Q: What does r²SCAN give for MgInGa2 in P4/mmm?
A: The number of electrons in occupied 4p states per Ga atom is 2.2 and the mean energy of the filled gallium 4p states measured from the Fermi level is -3.56 eV.

Q: What does r²SCAN give for Hf2FePd in P4/mmm?
A: The number of electrons in occupied 5d states per Hf atom is 3.0, the mean energy of the filled hafnium 5d states measured from the Fermi level is -2.53 eV, the number of electrons in occupied 3d states per Fe atom is 6.9, the mean energy of the filled iron 3d states measured from the Fermi level is -1.87 eV, the number of electrons in occupied 4d states per Pd atom is 9.2 and the mean energy of the filled palladium 4d states measured from the Fermi level is -4.03 eV.

Task: estimate the r²SCAN result for Mg4Ag5In in P4/mmm.
Answer: number of electrons in occupied 4d states per Ag atom 9.9, mean energy of the filled silver 4d states measured from the Fermi level -5.41 eV, number of electrons in occupied 5s states per In atom 1.4, mean energy of the filled indium 5s states measured from the Fermi level -5.65 eV, number of electrons in occupied 5p states per In atom 2.6 and mean energy of the filled indium 5p states measured from the Fermi level -3.43 eV

Task: estimate the r2SCAN+rVV10 result for Tl2LaAcSe4 in P2/m.
Answer: number of electrons in occupied 6s states per Tl atom 1.9, DOS-weighted average of E − E_VBM over occupied Tl 6s states -4.43 eV, number of electrons in occupied 6p states per Tl atom 0.9, number of electrons in occupied 5d states per La atom 1.7, number of electrons in occupied 4f states per La atom 0.2 and DOS-weighted average of E − E_VBM over occupied La 4f states -1.47 eV

Task: estimate the r²SCAN result for Sc6Pd5Sn in Cmmm.
Answer: number of electrons in occupied 5p states per Sn atom 3.4 and mean energy of the filled tin 5p states measured from the Fermi level -2.92 eV

Q: What does r²SCAN give for SmCuTeS in Pbca?
A: The number of electrons in occupied 5d states per Sm atom is 1.9, the number of electrons in occupied 3d states per Cu atom is 9.8, the DOS-weighted average of E − E_VBM over occupied Cu 3d states is -2.54 eV, the number of electrons in occupied 5s states per Te atom is 1.7, the DOS-weighted average of E − E_VBM over occupied Te 5s states is -11.56 eV and the number of electrons in occupied 5p states per Te atom is 4.7.

Task: estimate the r2SCAN+rVV10 result for C10H8AgCuN5O8 in P-1.
Answer: number of electrons in occupied 2p states per O atom 4.7, DOS-weighted average of E − E_VBM over occupied O 2p states -4.05 eV, number of electrons in occupied 2p states per N atom 2.9, DOS-weighted average of E − E_VBM over occupied N 2p states -5.99 eV, number of electrons in occupied 1s states per H atom 0.6 and DOS-weighted average of E − E_VBM over occupied H 1s states -7.03 eV

Task: estimate the r²SCAN result for Sc2NiAs2 in P63mc.
Answer: number of electrons in occupied 3d states per Sc atom 1.9, mean energy of the filled scandium 3d states measured from the Fermi level -3.08 eV, number of electrons in occupied 3d states per Ni atom 8.9, mean energy of the filled nickel 3d states measured from the Fermi level -2.51 eV, number of electrons in occupied 4s states per As atom 1.6 and mean energy of the filled arsenic 4s states measured from the Fermi level -11.94 eV